| formula | symmetry | functional | result |
|---|---|---|---|
| Mg2InSc3Cu6 | Immm | r²SCAN | unit cell volume (Z = 2) 384.5 Å³ |
| Kr | Fm3̄m | rVV10 | unit cell volume 168.3 Å³; number of atoms in the cell 4; volume per atom 42.08 Å³ |
| W₂TiHf₂N₅ | Imm2 | r²SCAN | unit cell volume 212.8 Å³; number of atoms in the cell 20 |
| HgMn4Te4 | P4/nmm | r²SCAN+rVV10 | unit cell volume 521.6 Å³; number of formula units Z 2; volume per atom 28.98 Å³ |
| MgAuSb | F4̄3m | GGA-PBEsol | unit cell volume 268.5 Å³; number of atoms in the cell 12; volume per atom 22.37 Å³ |
| Cu2BeGeS4 | I-42m | r²SCANh | unit cell volume 274.1 Å³; number of formula units Z 2 |
| ScYO3 | Cm | r²SCAN | unit cell volume (Z = 4) 271.2 Å³ |
| PbSnSSe | Pmm2 | MACE-MPA-0 (machine-learned potential) | unit cell volume (Z = 1) 113.5 Å³; volume per atom 28.37 Å³ |